Calculated properties

Ba₃SnRuO₇ in I4mm, #107 by DFT-r2SCAN -> conventional cell volume (Z = 2) 357.8 Å³